Computed values

| Formula | Symmetry | Method | Result |
|---|---|---|---|
| HgCdSe<sub>2</sub> | P3m1, no. 156 | DFT (LDA) | cell volume V 109.2 Å³; number of formula units Z 1; volume per atom 27.29 Å³ |
| cinnabar-type cadmium telluride | - | MACE-MPA-0+D3(BJ) (machine-learned potential) | cell volume V 183.9 Å³; number of atoms in the cell 6; volume per atom 30.65 Å³ |
| Pb<sub>4</sub>RhFeTm | Pnma, no. 62 | DFT-PBE | cell volume V (Z = 4) 679.6 Å³ |
| triiron nitride | C222<sub>1</sub>, no. 20 | DFT (r2SCAN) | cell volume V (Z = 4) 167.7 Å³ |
| antifluorite Rb2O | Fm-3m | r2SCANh | cell volume V (Z = 4) 304.9 Å³ |
| gold(I) chloride | P2<sub>1</sub>/m, no. 11 | r2SCAN+rVV10 | cell volume V (Z = 6) 290.3 Å³; volume per atom 24.19 Å³ |
| In<sub>2</sub>Ga<sub>3</sub>N<sub>4</sub>Sb | Cm, no. 8 | hybrid DFT (HSE06) | cell volume V 309.7 Å³; number of formula units Z 2 |
| lutetium niobate | Cmmm, no. 65 | DFT (r2SCAN) | cell volume V (12 atoms) 154.0 Å³ |
| HgCd<sub>4</sub>O<sub>5</sub> | I4/m, no. 87 | MACE-MPA-0 (machine-learned potential) | cell volume V 278.8 Å³; number of formula units Z 2 |
| CaRb<sub>2</sub>H<sub>2</sub>Cl<sub>2</sub> | I4/mmm, no. 139 | r2SCAN+rVV10 | cell volume V 348.3 Å³; number of atoms in the cell 14 |
| MoNb<sub>3</sub>Te<sub>8</sub> | Pm, no. 6 | r2SCAN+rVV10 | cell volume V 322.2 Å³; number of formula units Z 1 |
| Sc<sub>4</sub>Se<sub>3</sub>S<sub>2</sub> | C2/m, no. 12 | DFT-PBEsol | cell volume V 371.2 Å³; number of atoms in the cell 18 |